Simulation summary

We ran GW (G0W0 from r2SCAN) on CaInSCl (R3m, #160) and found that its calculated band gap is 3.52 eV.
When Mg3CrHf2N6 (C2/m) is calculated with r2SCAN meta-GGA, the cell volume per atom is 10.6 Å^3/atom.
We ran r2SCAN meta-GGA on Li₄CrPo₃O₁₂ (P2, #3) and found that its EFG Vzz (Cr) is -8.10 ×10²¹ V/m², its η of the EFG at Cr is 0.07, its abs(CQ) for Cr is 29.4 MHz and its highest pure quadrupole resonance frequency of chromium is 14.7 MHz.
We ran r2SCAN meta-GGA on La₃Ir₂Ge₄ (C2/m, #12) and found that its minimum Ir–Ge interatomic distance is 2.46 Å and its minimum La–Ge interatomic distance is 3.08 Å.
We ran r2SCAN+rVV10 on amorphous SiO₂–Al₂O₃–ZrO₂ (69.4 mol% SiO₂, 17.6 mol% Al₂O₃, 12.9 mol% ZrO₂) (remark: a learned potential made the glass; the cells have voids; this method failed its lab check; its conductivities tend to be low) and found that its Allen–Feldman thermal conductivity κAF at T = 100 K is 0.404 W/mK, its Allen–Feldman thermal conductivity κAF at T = 150 K is 0.567 W/mK, its Allen–Feldman thermal conductivity κAF at T = 200 K is 0.682 W/mK, its Allen–Feldman thermal conductivity κAF at T = 250 K is 0.766 W/mK, its Allen–Feldman thermal conductivity κAF at T = 400 K is 0.917 W/mK and its Allen–Feldman thermal conductivity κAF at T = 500 K is 0.971 W/mK.
When La₂Au₂Ga₃ (C2/m, #12) is calculated with r2SCAN meta-GGA, the real part of the dielectric constant at a wavelength of 633 nm is -3.9 and the ε″(633 nm) is 22.
When Y2Ni3ZnGe4 (P-4m2) (at 12 GPa) is calculated with r2SCAN meta-GGA, the cell volume per atom is 15.0 Å^3/atom.
When hcp Co (-2% uniaxial strain parallel to [11̄00]) is calculated with PET-OMat-S (machine-learned potential) (remark: without LO-TO splitting), the highest Γ-point phonon frequency is 265 cm⁻¹.
When RaPo (Fm3̄m, #225) (temperature: 300) is calculated with HSE06 hybrid DFT, the lattice thermal conductivity along the most conductive direction at 300 K from the Boltzmann transport equation with HSE06 is 4.36 W/mK, the direction-averaged LTC in the isotopically pure limit at 300 K (phonon BTE at the HSE06 level) is 4.36 W/mK, the four-phonon scattering fraction for heat-carrying phonons at 300 K (BTE, HSE06) is 24.0 %, the Λ at κ_cum/κL = 0.5 (HSE06 phonon BTE, 300 K) is 29.9 nm, the κph(300 K) along a from HSE06 Boltzmann transport calculations is 4.36 W/mK and the lattice thermal conductivity κb at 300 K from HSE06 BTE calculations is 4.36 W/mK.
We ran r2SCAN+rVV10 on bcc Nb (100) on fluorite CaF₂ (111), coincidence cell 3 and found that its shortest interatomic distance across the interface is 2.26 Å and its interfacial dipole shift is 1.53 eV.
When Dy₃Ni₄Sn₄ (Immm, #71) is calculated with r2SCAN meta-GGA, the cell volume per atom is 19.5 Å^3/atom.
When unstrained SiC (3C, F-43m) is measured, the smallest direct gap is 6.0 eV (298 K). When SiC (P3m1) (+1% uniaxial strain along [1-100]) is calculated with B1WC, the calculated direct gap Eg,dir is 3.863 eV and the optical transition energy (median) is 8.604 eV.
When interstitial H in Sr2Al6O11 (Pnnm) (in the growth that favours it most) is calculated with r2SCAN with HSE06 band edges, the formation energy for EF in the middle of the band gap is 1.53 eV.
We ran r2SCAN with HSE06 band edges on F on O's site in RbZn2(HPO4)(PO4) (P-1) (site 2i at 0.43 0.7 0.55, in the growth that favours it most) and found that its formation energy in the +1 charge state with the Fermi level at the valence band maximum is -1.84 eV and its formation energy in the -1 charge state with the Fermi level at the valence band maximum is 5.22 eV.
We ran HSE06+SOC on CB electrons in ordered Hg₀.₂₅Zn₀.₇₅Se (Pmn2₁, #31) and found that its peak τ-scaled power factor σS²/τ at 300 K is 1.4 ×10¹⁰ W/(m K² s), its peak τ-scaled power factor σS²/τ at 600 K is 3.7 ×10¹⁰ W/(m K² s) and its peak τ-scaled power factor σS²/τ at 900 K is 6.6 ×10¹⁰ W/(m K² s).
When MgF2 (P42/mnm) is measured, the band gap is 12.0 eV. We ran HSE06 hybrid DFT on alpha-PbO2-type MgF₂ and found that its calculated direct gap Eg^dir is 9.66 eV.
We ran HSE06+SOC on CB electrons in GaAlSe₃ (Cc, #9) and found that its peak τ-scaled power factor σS²/τ at 300 K is 7.1 ×10¹⁰ W/(m K² s), its peak τ-scaled power factor σS²/τ at 600 K is 22 ×10¹⁰ W/(m K² s) and its peak τ-scaled power factor σS²/τ at 900 K is 39 ×10¹⁰ W/(m K² s).
We ran r2SCAN+U on Ba2Cu2SbO6 (C2/m) and found that its abs(CQ) for Cu is 37.4 MHz, its highest pure quadrupole resonance frequency of copper is 19.0 MHz, its EFG Vzz (Sb) is -2.04 ×10²¹ V/m², its η of the EFG at Sb is 0.51, its abs(CQ) for Sb is 26.8 MHz and its highest pure quadrupole resonance frequency of antimony is 7.68 MHz.
When SrPdPt2O6 (Cmmm) is calculated with r2SCAN meta-GGA, the electron density-of-states effective mass is 2.9 m_0, the effective DOS Nc (T = 300 K) is 1.2e+20 per cm³, the energy offset of the second conduction band from the first is 0.39 eV, the effective mass (holes) is 2.0 m_0, the mdh* is 3.1 m_0 and the effective density of states for holes at T = 300 K is 1.4e+20 per cm³.
When MgCu8 (I4/mmm) is calculated with r2SCAN meta-GGA, the N(EF) is 0.28 per eV per atom.
When diaspore (AlO(OH)) is calculated with revPBE, the elastic stiffness constant C33 is 215 GPa, the elastic stiffness constant C44 is 87.1 GPa and the elastic stiffness constant C66 is 112 GPa.
When GaSnIrS₂ (Cm, #8) is calculated with r2SCAN meta-GGA (remark: signs depend on the cell's orientation), the piezoelectric constant d11 is -1.9 pC/N, the piezoelectric constant d12 is -2.8 pC/N, the piezoelectric constant d13 is 0.9 pC/N, the piezoelectric constant d15 is -1.5 pC/N, the piezoelectric constant d24 is -6.6 pC/N and the piezoelectric constant d26 is 1.0 pC/N.
We ran r2SCAN meta-GGA on Ba₂Pt₅Cu₅ (Pmmm, #47) and found that its average Bader volume of Ba is 22.4 Å³, its average Bader volume of Pt is 20.9 Å³ and its average Bader volume of Cu is 12.6 Å³.
We ran r2SCAN+DMFT at 600 K on La₂TiN₃ (C2/c, #15) and found that its minimum of the magnetic-ion character at the VBM and at the CBM (DMFT, 0 if gapless or if the gap is set by a wide band) is 0.00 %.
We ran r2SCAN meta-GGA on Ba₂CaCu₂HgO₆ (P4/mmm, #123) and found that its energy above the convex hull is 0.0 meV atom⁻¹, its cohesive energy (E_coh) is 4.51 eV/atom, its ρ is 6.41 g cm⁻³ and its spin-orbit-corrected formation energy per atom is -1.894 eV/atom.
We ran r2SCANh on SrTi₆O₁₃ (P1̄, #2) and found that its static relative permittivity is 46.4.
When Cs₄NaNp₃Se₈ (R3̄m, #166) is calculated with r2SCAN+rVV10, the magnetization M is 0.62 Bohr magnetons per atom.
When BaCaZnIn (F4̄3m, #216) is calculated with r2SCAN+rVV10, the density of states within about 0.2 eV of the Fermi energy is 0.665 states/eV per atom and the mean carrier speed at the Fermi energy is 5.019 10⁵ m/s.
We ran r2SCAN with HSE06 band edges on interstitial Cu in monoclinic ZrO2 (P21/c) (remark: further charges may be stable) and found that its number of unpaired electrons in the +3 charge state is 0.00, its number of unpaired electrons in the +2 charge state is 1, its number of unpaired electrons in the +1 charge state is 0.00 and its number of unpaired electrons in the -1 charge state is 0.00.
We ran rSCAN on Nb₄TaCN₄ (P6̄m2, #187) and found that its density of states within about 0.2 eV of the Fermi energy is 0.299 states/eV per atom.
When Ti₆AlIn₂N₃ (C2/m, #12) is calculated with r2SCAN meta-GGA, the avg. distance from In to its 12 NNs is 2.988 Å and the avg. distance from Al to its 12 NNs is 2.982 Å.
When Y₂Pt₄AuGe₃ (P4̄m2, #115) is calculated with r2SCAN meta-GGA, the color coordinate L* is 71, the CIELAB a* (+ red, − green) is 7, the b* value is 1 and the chroma (C*ab) is 7.